DFT results

Compound; Symmetry; Theory; Result
Fe3Ge5La2; C2/m; r2SCAN; "mean Bader charge on lanthanum atoms 1.45 e; mean Bader charge on iron atoms 0.03 e; mean Bader charge on germanium atoms -0.60 e"
Na4Sc3US8; R-3m; r2SCAN; "mean Bader charge on sodium atoms 0.86 e; mean Bader charge on scandium atoms 1.86 e; mean Bader charge on uranium atoms 1.99 e; mean Bader charge on sulfur atoms -1.38 e"
C4Cs4N4Re6S9; P-1; r2SCAN+rVV10; "mean Bader charge on cesium atoms 0.88 e; mean Bader charge on rhenium atoms 1.02 e; mean Bader charge on carbon atoms 0.70 e; mean Bader charge on nitrogen atoms -1.44 e; mean Bader charge on sulfur atoms -0.75 e"
BCsSe2; C2/c; r2SCAN+rVV10; "mean Bader charge on cesium atoms 0.81 e; mean Bader charge on boron atoms 0.83 e; mean Bader charge on selenium atoms -0.82 e"
BaSnF4 (barium tin tetrafluoride); Cmcm; r2SCAN; "mean Bader charge on barium atoms 1.72 e; mean Bader charge on tin atoms 1.57 e; mean Bader charge on fluorine atoms -0.82 e"
BaCr2O8Y; C2; r2SCAN+U; "mean Bader charge on barium atoms 1.69 e; mean Bader charge on yttrium atoms 2.31 e; mean Bader charge on chromium atoms 2.17 e; mean Bader charge on oxygen atoms -1.04 e"
C5H3CdN5O2; P21/c; r2SCAN+rVV10; "mean Bader charge on cadmium atoms 1.36 e; mean Bader charge on carbon atoms 0.80 e; mean Bader charge on oxygen atoms -1.24 e; mean Bader charge on nitrogen atoms -0.65 e; mean Bader charge on hydrogen atoms 0.13 e"
Pd8PtTe2; C2/m; r2SCAN; "mean Bader charge on palladium atoms -0.06 e; mean Bader charge on platinum atoms -0.27 e; mean Bader charge on tellurium atoms 0.37 e"
IO6Sr2Tl; R3; r2SCAN; "mean Bader charge on thallium atoms 0.74 e; mean Bader charge on strontium atoms 1.65 e; mean Bader charge on iodine atoms 3.58 e; mean Bader charge on oxygen atoms -1.27 e"
HgRbTeTl; F-43m; r2SCAN+rVV10; "mean Bader charge on rubidium atoms 0.75 e; mean Bader charge on mercury atoms -0.14 e; mean Bader charge on thallium atoms 0.38 e; mean Bader charge on tellurium atoms -0.99 e"
Ni(O2)2(SO4)2; P-1; r2SCAN+rVV10; "mean Bader charge on nickel atoms 1.57 e; mean Bader charge on sulfur atoms 3.99 e; mean Bader charge on oxygen atoms -0.80 e"
CaMoN2O; P1; r2SCAN; "mean Bader charge on calcium atoms 1.58 e; mean Bader charge on molybdenum atoms 2.41 e; mean Bader charge on oxygen atoms -1.28 e; mean Bader charge on nitrogen atoms -1.35 e"